Computed values

| Crystal | Space group | Theory | Maximum local moment m_max [μ_B] | Spontaneous magnetization [T] | Magnetic energy difference ΔE = E_other − EFM (lowest-energy other order) [meV per magnetic atom] |
|---|---|---|---|---|---|
| hexagonal NiCsF4 | P-62m, no. 189 | r2SCAN+U | 0.92 | 0.00 | -55 |